Computed values

rhombohedral C₇Ge₅Ti₂ (space group No. 160) / DFT-HSE06 / volume of the unit cell (hexagonal axes) 513.7 Å³ / number of atoms in the cell 42
tetragonal AuO (space group No. 88) / DFT-r2SCAN / volume of the unit cell (Z = 16) 457.0 Å³